DFT results

crystal	space group	functional	remark	result
Zr2ScIr6Co3	C2/m	PBEsol+DMFT	-	coefficient of the T-linear term in the electronic heat capacity 55.78 mJ/(mol K²)
Sn5Te6	R-3m	r2SCAN+rVV10	-	E above hull 0.0 meV atom⁻¹; E_coh 3.21 eV per atom; N(EF) 0.42 per eV per atom; Sommerfeld parameter γ from the bare DOS at EF 11.0 mJ/(mol K²); volumetric mass density 6.45 g/cm^3; ΔEf with SOC -0.260 eV per atom
Y3InO	P4/nmm	r2SCAN	-	E above hull 54 meV atom⁻¹; E_coh 5.05 eV per atom; N(EF) 0.31 per eV per atom; Sommerfeld parameter γ from the bare DOS at EF 3.65 mJ/(mol K²); volumetric mass density 5.64 g/cm^3
Sr2Au2Sn	Immm	r2SCAN, harmonic, at constant volume	-	harmonic phonon specific heat Cph at 298 K using the r2SCAN functional 123.0 J/(mol K)
Ca2HfPt7P3	I-4m2	r2SCAN	-	E above hull 0.0 meV atom⁻¹; E_coh 5.78 eV per atom; N(EF) 0.32 per eV per atom; Sommerfeld parameter γ from the bare DOS at EF 9.8 mJ/(mol K²); volumetric mass density 12.76 g/cm^3; ΔEf with SOC -1.099 eV per atom
YbAg2	I4/mmm	r2SCAN	-	E above hull 34 meV atom⁻¹; E_coh 2.86 eV per atom; N(EF) 1.09 per eV per atom; Sommerfeld parameter γ from the bare DOS at EF 7.71 mJ/(mol K²); volumetric mass density 10.12 g/cm^3; ΔEf with SOC -0.285 eV per atom
CaGa2S4	Fddd	r2SCAN	-	CV at 50 K 38.5 J/(mol K); CV at 100 K 90.3 J/(mol K); CV at 200 K 140.0 J/(mol K); CV at 298 K 156.8 J/(mol K); CV at 600 K 170.1 J/(mol K); CV at 1000 K 172.9 J/(mol K)
CaPdCuP2	I-4m2	r2SCAN	-	E above hull 5 meV atom⁻¹; E_coh 4.17 eV per atom; N(EF) 0.20 per eV per atom; Sommerfeld parameter γ from the bare DOS at EF 2.40 mJ/(mol K²); volumetric mass density 5.63 g/cm^3
Ga3NP2	Imm2	r2SCAN	-	lowest zone-center optical phonon frequency (negative if imaginary) 126.4 1/cm; direction-averaged CLTE at 300 K 5.374 ppm/°C; macroscopic Grüneisen parameter at 300 K 0.867; Cp at 300 K 124.68 J/(mol K); entropy S at T = 298.15 K 136.80 J/(mol K)
Hf3Mn2Ir	P4/mmm	PBEsol+DMFT	-	coefficient of the T-linear term in the electronic heat capacity 20.790 mJ/(mol K²)
La6NiRhIn2	P-1	r2SCAN	-	E above hull 74 meV atom⁻¹; E_coh 4.31 eV per atom; N(EF) 0.78 per eV per atom; Sommerfeld parameter γ from the bare DOS at EF 18.3 mJ/(mol K²); volumetric mass density 6.30 g/cm^3
TiZnSb	P4/nmm	r2SCAN	-	E above hull 0.0 meV atom⁻¹; E_coh 3.31 eV per atom; N(EF) 0.40 per eV per atom; Sommerfeld parameter γ from the bare DOS at EF 2.82 mJ/(mol K²); volumetric mass density 6.82 g/cm^3; ΔEf with SOC -0.407 eV per atom
Ru2In3Pb	Pmmm	PBEsol+DMFT	-	coefficient of the T-linear term in the electronic heat capacity 9.270 mJ/(mol K²)
Lu3Ir2Ge3	Cmcm	r2SCAN	-	E above hull 2 meV atom⁻¹; E_coh 5.84 eV per atom; N(EF) 0.34 per eV per atom; Sommerfeld parameter γ from the bare DOS at EF 6.48 mJ/(mol K²); volumetric mass density 12.29 g/cm^3; ΔEf with SOC -0.982 eV per atom
AgAu7Sn2Sb2	I4/mmm	r2SCAN	-	E above hull 58 meV atom⁻¹; E_coh 3.22 eV per atom; N(EF) 0.34 per eV per atom; Sommerfeld parameter γ from the bare DOS at EF 9.6 mJ/(mol K²); volumetric mass density 11.99 g/cm^3; ΔEf with SOC -0.026 eV per atom
Ni5PdPt6	Cmmm	r2SCAN	-	E above hull 17 meV atom⁻¹; E_coh 5.23 eV per atom; N(EF) 0.89 per eV per atom; Sommerfeld parameter γ from the bare DOS at EF 25.2 mJ/(mol K²); volumetric mass density 16.11 g/cm^3; ΔEf with SOC -0.102 eV per atom
KCl2F8	I422	r2SCAN	-	E above hull 70 meV atom⁻¹; E_coh 2.03 eV per atom; N(EF) 1.01 per eV per atom; Sommerfeld parameter γ from the bare DOS at EF 26.3 mJ/(mol K²); volumetric mass density 2.21 g/cm^3
a-Ge0.44As0.24Se0.32	-	r2SCAN+rVV10	a learned potential made the glass	vibrational entropy (300 K) 4.57 k_B per atom; zero-point vibrational energy (ZPVE) 28.5 meV atom⁻¹
CaPdGe	P-6m2	r2SCAN	-	E above hull 64 meV atom⁻¹; E_coh 4.12 eV per atom; N(EF) 0.47 per eV per atom; Sommerfeld parameter γ from the bare DOS at EF 3.33 mJ/(mol K²); volumetric mass density 5.81 g/cm^3
MoGaAl4	P6322	r2SCAN	-	E above hull 31 meV atom⁻¹; E_coh 4.03 eV per atom; N(EF) 0.15 per eV per atom; Sommerfeld parameter γ from the bare DOS at EF 2.10 mJ/(mol K²); volumetric mass density 5.00 g/cm^3
Mo4MnSiB2	I4/mcm	r2SCAN	-	E above hull 0.0 meV atom⁻¹; E_coh 5.81 eV per atom; N(EF) 0.53 per eV per atom; Sommerfeld parameter γ from the bare DOS at EF 10.00 mJ/(mol K²); volumetric mass density 8.37 g/cm^3
MgNi3	P63/mmc	PBEsol+DMFT	-	coefficient of the T-linear term in the electronic heat capacity 44.76 mJ/(mol K²)
CoSnF6	R-3	r2SCAN+U	-	CV at 50 K 33.6 J/(mol K); CV at 100 K 84.0 J/(mol K); CV at 200 K 140.8 J/(mol K); CV at 298 K 166.4 J/(mol K); CV at 600 K 189.6 J/(mol K); CV at 1000 K 196.0 J/(mol K)
Li2V6O15	C2/m	r2SCAN+U	-	E above hull 29 meV atom⁻¹; N(EF) 0.12 per eV per atom; Sommerfeld parameter γ from the bare DOS at EF 6.7 mJ/(mol K²); volumetric mass density 3.57 g/cm^3
UPoO	P4/nmm	r2SCAN+rVV10	-	E_coh 6.01 eV per atom; N(EF) 0.21 per eV per atom; Sommerfeld parameter γ from the bare DOS at EF 1.47 mJ/(mol K²); volumetric mass density 10.94 g/cm^3; ΔEf with SOC -2.169 eV per atom
SrCaMgIn	F-43m	r2SCAN	-	E above hull 30 meV atom⁻¹; E_coh 2.34 eV per atom; N(EF) 0.54 per eV per atom; Sommerfeld parameter γ from the bare DOS at EF 5.04 mJ/(mol K²); volumetric mass density 3.49 g/cm^3
amorphous Ti35Si33Nb32 oxide	-	r2SCAN+rVV10	a learned potential made the glass	vibrational entropy (300 K) 2.08 k_B per atom; zero-point vibrational energy (ZPVE) 83.2 meV atom⁻¹
Pd2CuAu6	C2/m	r2SCAN	-	E above hull 51 meV atom⁻¹; E_coh 3.67 eV per atom; N(EF) 0.28 per eV per atom; Sommerfeld parameter γ from the bare DOS at EF 5.85 mJ/(mol K²); volumetric mass density 16.34 g/cm^3; ΔEf with SOC -0.053 eV per atom
Hf4CTe5	C2/m	r2SCAN	-	E above hull 101 meV atom⁻¹; E_coh 5.32 eV per atom; N(EF) 0.46 per eV per atom; Sommerfeld parameter γ from the bare DOS at EF 10.9 mJ/(mol K²); volumetric mass density 9.09 g/cm^3; ΔEf with SOC -0.879 eV per atom
Hf2CuZn3	Pmm2	r2SCAN	-	E above hull 38 meV atom⁻¹; E_coh 3.74 eV per atom; N(EF) 0.67 per eV per atom; Sommerfeld parameter γ from the bare DOS at EF 9.54 mJ/(mol K²); volumetric mass density 10.57 g/cm^3; ΔEf with SOC -0.233 eV per atom
La2Fe2Si2C	C2/m	r2SCAN	-	E above hull 0.0 meV atom⁻¹; E_coh 5.39 eV per atom; N(EF) 0.23 per eV per atom; Sommerfeld parameter γ from the bare DOS at EF 3.85 mJ/(mol K²); volumetric mass density 5.92 g/cm^3
TaV2Si6	C222	PBEsol+DMFT	-	coefficient of the T-linear term in the electronic heat capacity 14.562 mJ/(mol K²)